{"formula": "Zr3SSe2Te3", "sg": "P3m1, trigonal", "xc": "HSE06", "remark": "doubtful", "calculated lowest direct bandgap [eV]": 0.942}
{"formula": "crystalline MoAlN2–a-HfSiO4 interface, interfacial oxygen 2 nm⁻²", "xc": "r²SCAN with HSE06 band edges", "remark": "a learned potential made the glass; doubtful", "p-type barrier height [eV]": 4.161}
{"formula": "SrPdVO5", "sg": "P-1", "xc": "r²SCAN shifted to the HSE06 gap", "n(0)": 2.60, "electronic part of the relative permittivity (εel)": 6.73, "refractive index n (λ = 589 nm)": 2.48, "long-wavelength birefringence": 1.050, "double refraction for 589 nm light": 0.803, "photon energy at which the direct absorption coefficient reaches 1 μm⁻¹ [eV]": 1.86}
{"formula": "GdI3O9", "sg": "P21/c, monoclinic", "xc": "r2SCAN", "remark": "without LO-TO splitting", "ω_max(Γ) [1/cm]": 871}
{"formula": "Fe17Y2C2", "sg": "C2/m, monoclinic", "xc": "r2SCAN", "local magnetic moment on Y [μB]": -0.17, "local magnetic moment on C [μB]": -0.15}
{"formula": "MnAl2O4 spinel", "sg": "Fd-3m", "xc": "PBE0", "calculated energy gap [eV]": 5.35}
{"formula": "PbC10N2H8Br2", "sg": "C2/m, monoclinic", "case": "p-type conduction", "xc": "HSE06 with spin–orbit coupling", "Seebeck coefficient α for a doping density of 1e+18/cm³ at 600 K [uV/K]": 737, "Seebeck coefficient α for a doping density of 1e+19/cm³ at 600 K [uV/K]": 538, "Seebeck coefficient α for a doping density of 1e+20/cm³ at 600 K [uV/K]": 340, "Seebeck coefficient α for a doping density of 1e+21/cm³ at 600 K [uV/K]": 137}
{"formula": "RhZrGe2", "sg": "Pbam, orthorhombic", "xc": "r2SCAN", "ħω_p (intraband, unscreened) [eV]": 2.05, "minimum principal-axis bare plasma energy ħω_p,min [eV]": 1.66, "first (lowest) plasmon energy [eV]": 18.64, "absorptance averaged over the solar spectrum in the opaque limit [%]": 47, "luminous transmittance T_lum for a 10 nm thin film [%]": 24, "width of the hyperbolic region [eV]": 0.00}
{"formula": "melt-quenched amorphous Ge0.12As0.31Sb0.09Se0.48", "xc": "r²SCAN+rVV10", "remark": "a learned potential made the glass", "density [g cm⁻³]": 4.604, "Young modulus [GPa]": 17.286, "average coordination number Z": 2.650, "mean nearest-neighbour bond distance [Å]": 2.473, "ΔEf [eV/atom]": -0.078}
{"formula": "ordered Sc3SbTe0.5Se1.5", "sg": "C2/m, monoclinic", "xc": "r2SCAN", "σ_abs/V for a small spherical nanoparticle in water at λ = 400–700 nm [μm²/μm³]": 17, "σ_abs/V for a small spherical nanoparticle in water at λ = 700–1350 nm [μm²/μm³]": 13}
{"formula": "CoGeTeO6", "sg": "P-31c", "xc": "r²SCAN+U", "mean atoms-in-molecules (AIM) charge on Co [e]": 1.51, "mean atoms-in-molecules (AIM) charge on Ge [e]": 2.54, "mean atoms-in-molecules (AIM) charge on Te [e]": 3.43, "mean atoms-in-molecules (AIM) charge on O [e]": -1.25}
{"formula": "C4H4Li2O6", "sg": "C2221, orthorhombic", "xc": "r2SCAN", "r2SCAN-calculated gap in the absence of spin-orbit effects [eV]": 4.94}
{"formula": "amorphous In60Ge26Sn14 oxide", "xc": "r²SCAN+rVV10", "remark": "a learned potential made the glass", "density [g cm⁻³]": 6.31}
{"formula": "melt-quenched amorphous silicon calcium oxynitride (Ca/(Si+Ca) = 0.21, N/(N+O) = 0.18)", "xc": "r²SCAN+rVV10", "remark": "a learned potential made the glass; this method failed its lab check; its conductivities tend to be low", "AF thermal conductivity at 300 K [W m⁻¹ K⁻¹]": 0.853, "thermal diffusivity D at T = 300 K [mm²/s]": 0.461}
{"formula": "SrAs2O6", "sg": "P63/mcm, hexagonal", "xc": "r²SCAN shifted to the HSE06 gap", "RI at 589 nm (polarization ⊥ c)": 1.82, "n (E ∥ c, λ = 589 nm)": 1.78}
{"formula": "NbYSe4", "sg": "C2/c, monoclinic", "xc": "r2SCAN", "remark": "doubtful: the gap is so narrow that the bands may be crossed or inverted", "calculated energy gap [eV]": 0.09}
{"formula": "melt-quenched amorphous SiN (atomic ratio Si:N = 42.9:57.1)", "case": "Cr replacing Si (Cr_Si), averaged over sites", "xc": "r2SCAN", "remark": "the same calculation in HSE06 failed its lab check in oxides; a learned potential made the glass", "(-/0) charge transition level above the VBM [eV]": 1.47, "(2-/-) charge transition level above the VBM [eV]": 2.73}
{"formula": "VSc6O12", "sg": "R-3, rhombohedral", "xc": "r2SCAN", "electronic DOS at the Fermi energy [per eV per atom]": 0.43}
{"formula": "Rh2HfY", "sg": "P4/mmm, tetragonal", "xc": "r2SCAN", "Re(ε) at 633 nm": -3.2, "absorptive part ε2 of the complex permittivity for 633 nm light": 11}
{"formula": "Mg2SrP2", "sg": "P-3m1, trigonal", "xc": "r2SCAN", "density [g cm⁻³]": 2.83, "energy above the lowest-energy combination of other phases [meV atom⁻¹]": -126, "cohesion energy [eV/atom]": 3.55}
{"formula": "Cs2Mg3SnP4", "sg": "Ibam", "xc": "the study of doping limits (r²SCAN, against HSE06's band edges)", "lowest Fermi level attainable by p-type doping, referenced to the VBM [eV]": 0.31, "CBM energy minus n-type Fermi-level pinning energy [eV]": 0.47}
{"formula": "InGeSe", "sg": "R-3m, rhombohedral", "xc": "r²SCAN with spin–orbit coupling", "remark": "The undoped crystal's own electrons and holes change the coefficient by 10 μV/K or more up to 10¹⁸ per cm³ at 600 K and up to 10¹⁹ at 900 K, and the second set's often at heavier doping and lower temperature too. Those values hang on the gap, and on giving electrons and holes the same relaxation time. r2SCAN usually makes a gap too narrow. HSE06 gives these bands a gap of 0.71 eV", "undoped conductivity σ divided by scattering time τ at 300 K [×10¹⁸ per Ω m s]": 0.00033, "undoped conductivity σ divided by scattering time τ at 600 K [×10¹⁸ per Ω m s]": 0.046, "undoped conductivity σ divided by scattering time τ at 900 K [×10¹⁸ per Ω m s]": 0.30}
{"formula": "Ge2Si", "sg": "I41/amd, tetragonal", "xc": "GFN1-xTB (tight binding)", "mean atomic volume [Å3/atom]": 23.6}
{"formula": "C6H10F6N2Si", "sg": "P2/c, monoclinic", "xc": "r²SCAN+rVV10", "distance to the convex hull [meV atom⁻¹]": 125, "cohesion energy [eV/atom]": 4.67, "density [g cm⁻³]": 1.86}